First-principles data

Q: What does r2SCAN give for V6La4O19 (C2)?
A: The magnetic moment per formula unit is 0.06 μB.